Simulation summary

YNi2AsN (Cmcm); r2SCAN; plasma energy 3.55 eV; Fermi velocity v_F (rms) 3.27 ×10⁵ m/s; ρ·λ 14.1 ×10⁻¹⁶ Ω m²; lowest plasma frequency ω_p 3.15 eV; maximum plasma frequency 3.78 eV; electrical resistivity times electron mean free path (ρ·λ) for transport along the best axis 13.0 ×10⁻¹⁶ Ω m²
monoclinic Sr3Ag3Al intermetallic (C2/m); r2SCAN; plasma energy 2.72 eV; Fermi velocity v_F (rms) 3.56 ×10⁵ m/s; ρ·λ 26.5 ×10⁻¹⁶ Ω m²; lowest plasma frequency ω_p 1.99 eV; maximum plasma frequency 3.04 eV; electrical resistivity times electron mean free path (ρ·λ) for transport along the best axis 21.8 ×10⁻¹⁶ Ω m²